We ran r2SCAN meta-GGA on LaRhSi2 [R-3m] and found that its resistivity times mean free path along worst axis is 30.4 ×10⁻¹⁶ Ω m². When ZrNb2P [Cmcm] is calculated with r2SCAN meta-GGA, the states at the Fermi level is 0.41 per eV per atom. When conduction electrons in HoWO4Cl [C2/m] is calculated with HSE06 hybrid DFT, the Seebeck coefficient at 300 K (doping 1e+18 per cm³) is -524 μV/K, the Seebeck coefficient at 300 K (doping 1e+19 per cm³) is -328 μV/K, the Seebeck coefficient at 300 K (doping 1e+20 per cm³) is -147 μV/K and the Seebeck coefficient at 300 K (doping 1e+21 per cm³) is -36 μV/K. We ran r2SCAN meta-GGA on a (100)-oriented BiGaAl2O6 surface [C2/c] (AlO2-terminated, with O beneath) and found that its outer atoms move out from slab middle (O) is 0.05 Å and its outer atoms move out from slab middle (Al) is -0.15 Å. When Y2RuAg [Fm-3m] is calculated with r2SCAN meta-GGA, the reflectance (450 nm) is 47 %, the reflectance (550 nm) is 51 %, the reflectance (633 nm) is 56 % and the reflectance (650 nm) is 57 %. We ran r2SCAN meta-GGA on ordered Hf0.5Zr0.5O2 [P21/c] and found that its bulk over shear modulus is 2.12, its longitudinal sound speed is 7.02 km/s, its transverse sound speed is 3.78 km/s, its mean sound speed is 4.22 km/s, its Debye temperature is 538 K and its minimum lattice thermal conductivity is 1.5 W/(m K). When Sr2SnO3Se [Ama2] is calculated with MACE-MPA-0 (machine-learned potential), the energy of formation is -2.14 eV/atom. When LaBiOSe2 [P4/nmm] is calculated with HSE06+SOC, the undoped conductivity over relaxation time (a, 300 K) is 0.0031 ×10¹⁸ per Ω m s, the undoped conductivity over relaxation time (a, 600 K) is 0.42 ×10¹⁸ per Ω m s and the undoped conductivity over relaxation time (a, 900 K) is 2.5 ×10¹⁸ per Ω m s. We ran r2SCAN+U on alpha-Mn2V2O7 [P-1] and found that its mean Bader basin volume (Mn) is 10.3 Å³, its mean Bader basin volume (V) is 7.3 Å³ and its mean Bader basin volume (O) is 15.0 Å³. We ran r2SCAN meta-GGA on Co7Ir3 [C2/m] and found that its states at Fermi level with spin-orbit coupling is 0.82 per eV per atom and its cohesive energy with spin-orbit coupling is 5.12 eV/atom. When Ca3Rh2Ga4 [C2/m] is calculated with r2SCAN meta-GGA, the permittivity at 633 nm (ε1) is -2.6 and the permittivity at 633 nm (ε2) is 13. We ran r2SCAN+U on CuCoCrO4 [P4122] and found that its bulk over shear modulus is 2.45, its longitudinal sound speed is 7.18 km/s, its transverse sound speed is 3.69 km/s, its mean sound speed is 4.14 km/s, its Debye temperature is 578 K and its minimum lattice thermal conductivity is 1.8 W/(m K). When amorphous SiO2/largely crystalline HfO2 with an oxide layer of 75% Ba and 25% Ga is calculated with r2SCAN meta-GGA (remark: a learned potential made the glass), the threshold shift is -0.986 V, the added thickness is 2.858 Å and the energy per cation from its crystalline oxide is -1.167 eV. We ran r2SCAN+rVV10 on CaPd2Bi3 [Pmc21] and found that its mean Bader basin volume (Ca) is 14.1 Å³, its mean Bader basin volume (Pd) is 23.1 Å³ and its mean Bader basin volume (Bi) is 28.2 Å³. When ScAl3(100)/Lu2Si2O7(110) is calculated with r2SCAN+rVV10 (remark: this method failed a lab check: work of separation), the work of separation is 0.953 J/m². When Y2MgPtO6 [R3] is calculated with r2SCAN meta-GGA, the shear modulus is 60.1 GPa, the Young's modulus is 156 GPa, the Poisson ratio is 0.30, the density is 6.87 g/cm³, the hydrostatic bulk modulus is 111 GPa and the universal anisotropy index is 1.3. When Hf3MoMn8 [P1] is calculated with r2SCAN meta-GGA, the site moments (Mo) is -0.19 μB. We ran r2SCAN meta-GGA on Sr2PdAg3 [Pmm2] and found that its plasma frequency is 4.76 eV, its rms Fermi velocity is 7.84 ×10⁵ m/s, its resistivity times mean free path is 17.7 ×10⁻¹⁶ Ω m², its lowest plasma frequency is 3.96 eV, its highest plasma frequency is 5.17 eV and its resistivity times mean free path along best axis is 14.7 ×10⁻¹⁶ Ω m². We ran HLE17 on CaPdH6 [R-3m] and found that its calculated band gap is 1.82 eV. When strontium replacing silver in AgInTeS [Cc] (in the growth limit that most favours this defect) is calculated with r2SCAN+rVV10 with HSE06 band edges, the formation energy with Fermi level in mid gap is 1.20 eV. We ran r2SCAN+U on hexagonal perovskite Ba3Cr2WO9 (evaluated at temperature T = 600 K) and found that its cubic forces at classical thermal displacements percent of harmonic is 22, its four phonon percent of heat carrying phonons scattering is 9 and its tunnelling percent of conductivity is 15. When BaSn3S4 [Pm] is calculated with r2SCAN+rVV10, the volume is 26.4 Å³/atom. We ran HSE06+SOC on conduction electrons in ordered Ba0.5Ca0.5Te [R-3m] and found that its Seebeck coefficient at 300 K (doping 1e+18 per cm³) is -482 μV/K, its Seebeck coefficient at 300 K (doping 1e+19 per cm³) is -287 μV/K, its Seebeck coefficient at 300 K (doping 1e+20 per cm³) is -116 μV/K and its Seebeck coefficient at 300 K (doping 1e+21 per cm³) is -28 μV/K. We ran r2SCAN meta-GGA on In on Zn's site next to a vacancy of Se in zinc-blende ZnSe [F-43m] and found that its metastable transition level above valence band (+3/+2) is -0.04 eV, its metastable transition level above valence band (+2/+1) is -0.10 eV, its metastable transition level above valence band (+1/0) is 1.69 eV and its metastable transition level above valence band (0/-1) is 1.53 eV.